silicon pyrophosphate (SiP2O7) (#176), aluminum-on-silicon substitution by r2SCAN with HSE06 band edges (remark: further charges may be stable) → zero-phonon line (ZPL) for electron capture at q = 0 6.17 eV, lattice reorganization energy λ (e⁻ capture, initial q = 0) 1.66 eV, mean phonon energy of the q → q − 1 electron-capture transition with q = 0 100 meV, lower-bound estimate of the Huang–Rhys parameter S for electron trapping in charge state 0 16.6, classical energy barrier to non-radiative electron capture by the defect in charge state 0 3.06 eV, peak photon energy emitted if electron capture by the 0 charge state is radiative 4.51 eV
cubic scandium oxide, arsenic-on-oxygen substitution by r2SCAN with HSE06 band edges (remark: further charges may be stable) → ZPL position for hole capture by a center of charge -1 3.48 eV
Mg2SnGeN4 (#31), nickel-on-tin substitution by r2SCAN with HSE06 band edges → ZPL position for hole capture by a center of charge -1 1.45 eV, lattice relaxation energy for hole capture by the -1 charge state 0.30 eV, mean phonon energy of the q → q + 1 hole-capture transition with q = -1 68 meV, S (Huang–Rhys, lower bound) for h⁺ capture at q = -1 4.4, classical barrier ΔE_b for non-radiative hole capture in the -1 charge state 1.10 eV, peak emission energy E_em for hole capture at charge -1 (if radiative) 1.15 eV
MgZnS2 (#115), sulfur-on-zinc antisite by r2SCAN with HSE06 band edges → ZPL position for hole capture by a center of charge -1 2.19 eV, lattice relaxation energy for hole capture by the -1 charge state 1.09 eV, mean phonon energy of the q → q + 1 hole-capture transition with q = -1 20 meV, S (Huang–Rhys, lower bound) for h⁺ capture at q = -1 55.5, classical barrier ΔE_b for non-radiative hole capture in the -1 charge state 0.27 eV, peak emission energy E_em for hole capture at charge -1 (if radiative) 1.10 eV
Y6SeO12 (#148), magnesium-on-yttrium substitution by r2SCAN with HSE06 band edges (remark: further charges may be stable) → zero-phonon line (ZPL) for electron capture at q = 0 2.75 eV, lattice reorganization energy λ (e⁻ capture, initial q = 0) 1.31 eV, mean phonon energy of the q → q − 1 electron-capture transition with q = 0 56 meV, lower-bound estimate of the Huang–Rhys parameter S for electron trapping in charge state 0 23.3, classical energy barrier to non-radiative electron capture by the defect in charge state 0 0.39 eV, peak photon energy emitted if electron capture by the 0 charge state is radiative 1.44 eV
chalcopyrite BeGeN2, nitrogen self-interstitial by r2SCAN with HSE06 band edges → zero-phonon line (ZPL) for electron capture at q = +1 2.32 eV, lattice reorganization energy λ (e⁻ capture, initial q = +1) 1.03 eV, peak photon energy emitted if electron capture by the +1 charge state is radiative 1.29 eV, photoluminescence linewidth at 300 K for recombination of a conduction-band electron with the defect in charge state +1 0.70 eV
monoclinic ZrO2 (P21/c), interstitial Mg by r2SCAN with HSE06 band edges (remark: further charges may be stable) → ZPL position for hole capture by a center of charge +1 4.38 eV, lattice relaxation energy for hole capture by the +1 charge state 0.84 eV, mean phonon energy of the q → q + 1 hole-capture transition with q = +1 69 meV, S (Huang–Rhys, lower bound) for h⁺ capture at q = +1 12.3, classical barrier ΔE_b for non-radiative hole capture in the +1 charge state 3.72 eV, peak emission energy E_em for hole capture at charge +1 (if radiative) 3.54 eV
stibnite antimony trisulfide (#62), phosphorus-on-sulfur substitution, Wyckoff position 4c at (0.38, 0.25, 0.56) by r2SCAN+rVV10 with HSE06 band edges → zero-phonon line (ZPL) for electron capture at q = 0 1.40 eV, lattice reorganization energy λ (e⁻ capture, initial q = 0) 0.45 eV, mean phonon energy of the q → q − 1 electron-capture transition with q = 0 19 meV, lower-bound estimate of the Huang–Rhys parameter S for electron trapping in charge state 0 23.7, classical energy barrier to non-radiative electron capture by the defect in charge state 0 0.51 eV, peak photon energy emitted if electron capture by the 0 charge state is radiative 0.95 eV
SrNiF6 (#166), yttrium-on-strontium substitution by r2SCAN with HSE06 band edges (remark: further charges may be stable) → ZPL position for hole capture by a center of charge 0 2.24 eV, lattice relaxation energy for hole capture by the 0 charge state 1.03 eV, mean phonon energy of the q → q + 1 hole-capture transition with q = 0 47 meV, S (Huang–Rhys, lower bound) for h⁺ capture at q = 0 22.0, classical barrier ΔE_b for non-radiative hole capture in the 0 charge state 0.36 eV, peak emission energy E_em for hole capture at charge 0 (if radiative) 1.21 eV
Ag2GaBO4 (I-4), Mg on Ga's site by r2SCAN with HSE06 band edges (remark: further charges may be stable) → zero-phonon line (ZPL) for electron capture at q = 0 0.76 eV, lattice reorganization energy λ (e⁻ capture, initial q = 0) 0.80 eV, mean phonon energy of the q → q − 1 electron-capture transition with q = 0 62 meV, classical energy barrier to non-radiative electron capture by the defect in charge state 0 0.00 eV
Ba3InSe4Br (#140), missing indium atom by r2SCAN+rVV10 with HSE06 band edges → ZPL position for hole capture by a center of charge -2 1.69 eV, lattice relaxation energy for hole capture by the -2 charge state 1.14 eV, mean phonon energy of the q → q + 1 hole-capture transition with q = -2 6 meV, S (Huang–Rhys, lower bound) for h⁺ capture at q = -2 183.7, classical barrier ΔE_b for non-radiative hole capture in the -2 charge state 0.07 eV
Ba2Ge2Te5 (#33), arsenic-on-tellurium substitution, site at 0.06 0.68 0.95, multiplicity 4, Wyckoff letter a by r2SCAN+rVV10 with HSE06 band edges → zero-phonon line (ZPL) for electron capture at q = 0 0.93 eV, lattice reorganization energy λ (e⁻ capture, initial q = 0) 0.12 eV, peak photon energy emitted if electron capture by the 0 charge state is radiative 0.81 eV, photoluminescence linewidth at 300 K for recombination of a conduction-band electron with the defect in charge state 0 0.19 eV
alpha-zinc metaphosphate (#15), missing zinc atom by r2SCAN with HSE06 band edges → zero-phonon line (ZPL) for electron capture at q = -1 4.51 eV, lattice reorganization energy λ (e⁻ capture, initial q = -1) 1.52 eV, mean phonon energy of the q → q − 1 electron-capture transition with q = -1 106 meV, lower-bound estimate of the Huang–Rhys parameter S for electron trapping in charge state -1 14.4, classical energy barrier to non-radiative electron capture by the defect in charge state -1 1.46 eV, peak photon energy emitted if electron capture by the -1 charge state is radiative 2.98 eV
InSiO3 (#162), missing oxygen atom by r2SCAN with HSE06 band edges → ZPL position for hole capture by a center of charge +1 2.32 eV, lattice relaxation energy for hole capture by the +1 charge state 1.30 eV, mean phonon energy of the q → q + 1 hole-capture transition with q = +1 44 meV, classical barrier ΔE_b for non-radiative hole capture in the +1 charge state 0.20 eV, peak emission energy E_em for hole capture at charge +1 (if radiative) 1.02 eV, emission bandwidth at 300 K for hole capture by a center of charge +1 0.68 eV
silver orthosilicate (Ag4SiO4) (#86), nitrogen-on-oxygen substitution by r2SCAN with HSE06 band edges (remark: further charges may be stable) → ZPL position for hole capture by a center of charge -1 1.29 eV, lattice relaxation energy for hole capture by the -1 charge state 0.31 eV, mean phonon energy of the q → q + 1 hole-capture transition with q = -1 50 meV, classical barrier ΔE_b for non-radiative hole capture in the -1 charge state 0.77 eV, peak emission energy E_em for hole capture at charge -1 (if radiative) 0.98 eV, emission bandwidth at 300 K for hole capture by a center of charge -1 0.34 eV
CdBeS2 (I-42d), Li on Cd's site by r2SCAN with HSE06 band edges → zero-phonon line (ZPL) for electron capture at q = 0 3.05 eV, lattice reorganization energy λ (e⁻ capture, initial q = 0) 0.62 eV, mean phonon energy of the q → q − 1 electron-capture transition with q = 0 40 meV, lower-bound estimate of the Huang–Rhys parameter S for electron trapping in charge state 0 15.4, classical energy barrier to non-radiative electron capture by the defect in charge state 0 2.37 eV, peak photon energy emitted if electron capture by the 0 charge state is radiative 2.43 eV
SrSiO3 (P-1), Al on Si's site, site 2i at 0.04 0.02 0.7 by r2SCAN with HSE06 band edges → zero-phonon line (ZPL) for electron capture at q = 0 4.90 eV, lattice reorganization energy λ (e⁻ capture, initial q = 0) 1.29 eV, mean phonon energy of the q → q − 1 electron-capture transition with q = 0 59 meV, lower-bound estimate of the Huang–Rhys parameter S for electron trapping in charge state 0 21.7, classical energy barrier to non-radiative electron capture by the defect in charge state 0 2.53 eV, peak photon energy emitted if electron capture by the 0 charge state is radiative 3.61 eV
La2SiO4Se (#57), selenium-on-oxygen antisite, 8e Wyckoff site, (x, y, z) = (0.45, 0.23, 0.62) by r2SCAN with HSE06 band edges (remark: further charges may be stable) → zero-phonon line (ZPL) for electron capture at q = +1 3.08 eV, lattice reorganization energy λ (e⁻ capture, initial q = +1) 0.97 eV, mean phonon energy of the q → q − 1 electron-capture transition with q = +1 28 meV, lower-bound estimate of the Huang–Rhys parameter S for electron trapping in charge state +1 34.6, classical energy barrier to non-radiative electron capture by the defect in charge state +1 1.16 eV, peak photon energy emitted if electron capture by the +1 charge state is radiative 2.12 eV